{"formula": "BaB2O4", "sg": "Pbcn", "xc": "r²SCAN", "remark": "without LO-TO splitting", "maximum zone-center phonon frequency (no LO-TO splitting) [cm^-1]": 1561}
{"formula": "SrCaO2", "sg": "R-3m", "xc": "GGA-PBEsol", "remark": "without LO-TO splitting", "maximum zone-center phonon frequency (no LO-TO splitting) [cm^-1]": 447}
{"formula": "MgCd3Te4", "sg": "P-4m2", "xc": "HSE06", "remark": "without LO-TO splitting", "maximum zone-center phonon frequency (no LO-TO splitting) [cm^-1]": 266}
{"formula": "nickel ultraphosphate", "sg": "P-1", "xc": "r2SCAN+U", "remark": "without LO-TO splitting", "maximum zone-center phonon frequency (no LO-TO splitting) [cm^-1]": 1385}
{"formula": "CuNiSn4", "sg": "R-3m", "xc": "HSE06", "remark": "without LO-TO splitting", "maximum zone-center phonon frequency (no LO-TO splitting) [cm^-1]": 160}
{"formula": "BaGe(BO3)2", "sg": "R-3", "xc": "r²SCAN", "remark": "without LO-TO splitting", "maximum zone-center phonon frequency (no LO-TO splitting) [cm^-1]": 1239}
{"formula": "FeSeS", "sg": "Pmn21", "case": "strained +0.75% in shear between [010] and [001]", "xc": "r²SCAN", "remark": "without LO-TO splitting", "maximum zone-center phonon frequency (no LO-TO splitting) [cm^-1]": 407}
{"formula": "zinc tantalate", "sg": "Imm2", "xc": "r²SCAN", "remark": "without LO-TO splitting", "maximum zone-center phonon frequency (no LO-TO splitting) [cm^-1]": 935}